Y3ZrAs4 (Cmmm), Zn substituting for As (next to 4 Y and 2 Zr), 1 in 16 / DFT-PBEsol (remark: doubtful: the average over energy may be far from the value at the Fermi level itself, and can even change the other way) / density of states within about 0.4 eV of the Fermi level: 0.283 states/eV per atom
tetragonal HfSiO4 (I4_1/amd), N–vacancy complex (NO–VO) / PBE0 (remark: the host may rearrange around N_O–v_O(+6); N_O–v_O(+6) may not be converged) / binding energy (positive if they attract) (N_O(+4) + v_O(+2) → N_O–v_O(+6)): -1.40 eV
monoclinic barium rhodium gold chloride (Ba4RhAuCl2) (P2/m) / r²SCAN+rVV10 / mean Bader charge (Ba): 1.23 e / mean Bader charge (Rh): -1.74 e / mean Bader charge (Au): -1.38 e / mean Bader charge (Cl): -0.90 e
amorphous Si30Ga26Zn25W19 oxide / r²SCAN+rVV10 (remark: a learned potential made the glass) / mean Born charge (Ga): 2.99 e / mean Born charge (O): -1.79 e / mean Born charge (Si): 3.34 e / mean Born charge (W): 4.89 e / mean Born charge (Zn): 2.17 e